compound	symmetry	functional	result
Bi12ZrO20	I23	r2SCAN meta-GGA	unit-cell volume (66 atoms) 1082 Å³; volume per atom 16.39 Å³
1T-stannic selenide	P-3m1	r²SCAN+rVV10	unit-cell volume (3 atoms) 79.17 Å³
Sn2ZrSSe5	P3m1	rev-vdW-DF2	unit cell volume 229.8 Å³; number of atoms in the cell 9
ZnRb2AsH	P21/m	DFT (PBEsol)	volume of the unit cell 277.1 Å³; number of atoms in the cell 10; volume per atom 27.71 Å³
Ni3Mo2O6	C2/m	r²SCAN+U	unit cell volume 235.0 Å³; number of atoms in the cell 22; volume per atom 10.68 Å³
NbSiC2	P-4m2	PET-OMat-S (machine-learned potential)	volume of the conventional unit cell 49.94 Å³; number of atoms in the cell 4
CoZr3CsP2Se2	P3m1	r2SCAN meta-GGA	cell volume V (Z = 1) 190.7 Å³
NaNbO3 (sodium metaniobate)	R3c	DFT (PBEsol)	cell volume V (hexagonal axes, Z = 6) 357.6 Å³